DFT results

AuCNS (Pnnm) was studied in PET-OMAD-S+D3(BJ) (machine-learned potential), where its enthalpy of formation equals 0.4 eV per atom.

triclinic P2Te2SeS (No. 2) was studied in r²SCAN, where its enthalpy of formation equals 0.0 eV per atom.

Within r²SCAN, hexagonal Re3W (No. 194) is found to have an enthalpy of formation of 0.2 eV per atom.

Within r²SCAN, orthorhombic CuY2Ge (No. 38) is found to have an enthalpy of formation of -0.7 eV per atom.

FrAuCl4 (C2/c) was studied in r2SCAN+rVV10, where its enthalpy of formation equals -1.2 eV per atom.

rhombohedral Hf2Ti3Mo2N7 (No. 160) was studied in r2SCAN+rVV10, where its enthalpy of formation equals -1.5 eV per atom.

Within B3LYP, Pb3(B3O7)(NO3) (Pnma) is found to have an enthalpy of formation of -1.7 eV per atom.

Within PBEsol, NbTaW (Imma) is found to have an enthalpy of formation of 0.1 eV per atom.

Within vdW-DF3-opt1, Pb4Sn4S2Te5Se (P2/m) is found to have an enthalpy of formation of -0.4 eV per atom.

Within r²SCAN, rhombohedral RbTlB2F8 (No. 166) is found to have an enthalpy of formation of -3.0 eV per atom.

triclinic Ga3InSe4I4 (No. 1) was studied in r2SCAN+D3(BJ)-ATM+SOC (remark: doubtful: it includes the strain energy of another functional's geometry), where its enthalpy of formation equals -0.7 eV per atom.

orthorhombic bismuth metasilicate (No. 36) (spin polarisation off) was studied in r²SCAN, where its enthalpy of formation equals -2.0 eV per atom.

tetragonal HgAs2 (No. 92) was studied in HSE06, where its enthalpy of formation equals 0.0 eV per atom.

Within HSE06, trigonal HfZnN2 (No. 156) is found to have an enthalpy of formation of -1.1 eV per atom.

hexagonal Bi5HfLa3 (No. 193) was studied in r²SCAN, where its enthalpy of formation equals -1.0 eV per atom.

rhombohedral Ti7C2N5 (No. 166) was studied in MS-B86bl (remark: doubtful: it includes the strain energy of another functional's geometry), where its enthalpy of formation equals -1.5 eV per atom.

Within RPA@r2SCAN, hexagonal IrFe3 (No. 194) (remark: doubtful: a missing or small moment may come from starting with too little spin, or none) is found to have an enthalpy of formation of 0.0 eV per atom.

Within r²SCAN, rhombohedral Y3O3Te (No. 148) is found to have an enthalpy of formation of -3.1 eV per atom.

Within r²SCAN, monoclinic Al6OsFe2Ti2Hf (No. 8) is found to have an enthalpy of formation of -0.4 eV per atom.

monoclinic C18H7F5 (No. 15) was studied in r2SCAN+rVV10, where its enthalpy of formation equals -0.2 eV per atom.

Within r²SCAN, low-temperature Ir2LaSi2 is found to have an enthalpy of formation of -1.1 eV per atom.

Within AM05, Ni5CuIn9 (P31m) (remark: doubtful: it includes the strain energy of another functional's geometry) is found to have an enthalpy of formation of -0.1 eV per atom.

Within r²SCAN, tetragonal OsLi6N4 (No. 137) is found to have an enthalpy of formation of -0.5 eV per atom.

Within r²SCAN, cubic Ru7Np4Ge6 (No. 229) is found to have an enthalpy of formation of -0.6 eV per atom.

monoclinic C10H8BrN3O2 (No. 11) was studied in r2SCAN+rVV10 (remark: doubtful: it includes the strain energy of another functional's geometry), where its enthalpy of formation equals -0.1 eV per atom.

rhombohedral ZnK2Cs2Sb2 (No. 166) was studied in r2SCAN+rVV10, where its enthalpy of formation equals -0.5 eV per atom.

orthorhombic PtCoRhV (No. 47) was studied in RPA@PBEsol (remark: doubtful: it includes the strain energy of another functional's geometry), where its enthalpy of formation equals -0.4 eV per atom.

Within r²SCAN, hexagonal MoScN2 (No. 194) is found to have an enthalpy of formation of -1.2 eV per atom.

trigonal In5Au3Ag3Pd (No. 156) was studied in HSE06, where its enthalpy of formation equals -0.1 eV per atom.

Zn2SnSiAs3P (P1) was studied in r2SCAN+SOC, where its enthalpy of formation equals -0.3 eV per atom.

triclinic NiSb3O6 (No. 2) was studied in r2SCAN+U+rVV10, where its enthalpy of formation equals -1.4 eV per atom.

Within PET-MAD-S 1.6 (machine-learned potential), monoclinic AlInBAs3 (No. 8) is found to have an enthalpy of formation of -0.2 eV per atom.